Calculated properties

crystal & symmetry & system & theory & result \\
\hline
Pt5Ni4 & C2/m & - & MEAM (force field) & lowest Γ-point phonon frequency excluding acoustic modes (imaginary reported as negative) 74.73 cm⁻¹ \\
SmAuO$_{2}$ & R$\bar{3}$m & - & MACE-MPA-0 (machine-learned potential) & lowest Γ-point phonon frequency excluding acoustic modes (imaginary reported as negative) 77.06 cm⁻¹ \\
CuBr$_{3}$ & R$\bar{3}$m & using the AgBr$_{3}$ cell parameters & HSE06 & lowest Γ-point phonon frequency excluding acoustic modes (imaginary reported as negative) -97.18 cm⁻¹ \\
BaCa4Cd & P4/mmm & +3% biaxial strain in the (001) plane & AM05 & lowest Γ-point phonon frequency excluding acoustic modes (imaginary reported as negative) 44.01 cm⁻¹ \\
Mg2BeHgZn2Te6 & C2 & sheared by +4.5% between the [100] and [010] axes & GGA-PBEsol & lowest Γ-point phonon frequency excluding acoustic modes (imaginary reported as negative) 33.16 cm⁻¹ \\
AuAg$_{2}$In & Pmmm & - & GGA-PBEsol & lowest Γ-point phonon frequency excluding acoustic modes (imaginary reported as negative) 76.08 cm⁻¹; phonon contribution to the basal-plane electrical resistivity at room temperature 5.655 uOhm cm; phonon contribution to the c-axis resistivity at room temperature 6.409 uOhm cm; total EPC strength λ 0.344; electronic mean free path at room temperature 16.22 nm \\
Fe$_{2}$NiPb & F$\bar{4}$3m & - & GGA-PBEsol & lowest Γ-point phonon frequency excluding acoustic modes (imaginary reported as negative) 157.9 cm⁻¹ \\
La2AsTe & R-3m & +1% biaxial strain in the (11-20) plane, other dimensions held & LDA & lowest Γ-point phonon frequency excluding acoustic modes (imaginary reported as negative) 99.33 cm⁻¹ \\